Calculated properties

YPO4 (space group Cmcm) | r²SCAN | formation enthalpy -3.20 eV per atom
InSbO4 (space group P21/c), at 600 K | r²SCAN | 50% quantile of the κL-weighted phonon frequency distribution 81 cm^-1 | 90% quantile of the κL-weighted phonon frequency distribution 207 cm^-1
ordered Mg0.5Cd0.5Te (space group Pm) | r2SCAN+rVV10 | V/N 34.2 Å³/atom
MgO12V3Y4 (space group P-1) | r2SCAN+U | incompressibility 185 GPa
Hg0.375Zn0.625S/In0.375Ga0.625P heterostructure, strained to Ge (110) | HSE06+SOC (remark: this method failed a lab check: barrier for electrons) | CBO (In0.375Ga0.625P relative to Hg0.375Zn0.625S) 0.759 eV
YZnAsO (space group P4/nmm), (101) surface, ending in As over ZnO | r²SCAN | occupied surface-state energy referenced to the valence band top 0.29 eV | mean in-plane tensile surface stress 1.1 N/m
Ba2FePtO6 (space group R-3m) | r²SCAN | mean local plus induced spin moment per Fe atom 4.41 μ_B
GeMnTa (11-21) surface (space group P-62m), outermost layer 2 Ge, subsurface 2 Ta | r²SCAN | electron work function 4.51 eV
Ag2Al2SSe3 (space group C2), +2.4% uniaxial strain along [100] | r²SCAN | maximum distance from S to its first-shell neighbors 2.547 Å | ⟨ε⊥⟩ -0.892 %
Pb3Sn2SSe4 (space group I4/mmm), (100) surface, 8.5 Å film | optB88-vdW (remark: doubtful: it includes the strain energy of another functional's geometry) | E_surf 0.37 J/m^2
Cu5O13TlV3 (space group P-1) | r2SCAN+U (remark: without scattering by spins) | BTE-calculated LTC along the a axis at room temperature using r2SCAN+U 1.18 W m-1 K-1 | b-axis κL at room temperature from the phonon BTE with r2SCAN+U 1.54 W m-1 K-1 | c-axis lattice thermal conductivity at room temperature from the Boltzmann transport equation with r2SCAN+U 0.79 W m-1 K-1 | largest principal value of the r2SCAN+U BTE lattice thermal conductivity tensor at room temperature 1.54 W m-1 K-1 | average κL at room temperature without isotope scattering (r2SCAN+U, phonon BTE) 1.16 W m-1 K-1
As2SSc3 (space group P-3m1), (0001) in-plane biaxial strain of +3.6% | r²SCAN | electronic DOS in a window of about ±0.2 eV centered on the Fermi energy 0.331 states/eV per atom | E_strain 26.93 meV per atom | mean in-plane stress σ∥ (positive = tensile) 5.847 GPa
AlIn4N3Sb2 (space group Cm) | r²SCAN | mean nearest-neighbour (NN) distance of nitrogen for a coordination number of 4 2.159 Å
AgCuFr2S4Ti (space group C222), under uniaxial strain of -2% in the [010] direction | PBEsol | lowest optical phonon frequency at Γ (imaginary shown as negative) 25.85 cm^-1 | one-third of the trace of the high-frequency dielectric tensor 5.699 | direction-averaged n(0) 2.387
AuBaCrTe3 (space group P21/m) | r2SCAN+rVV10 | V/N 28.8 Å³/atom
ScZrMn3Co (space group Amm2) | PBEsol+DMFT at 600 K with a fixed double counting | magnetic-ion PDOS normalized to the total DOS at the poorer DMFT gap edge (0 when the gap is absent or determined by a wide band) 0.00 %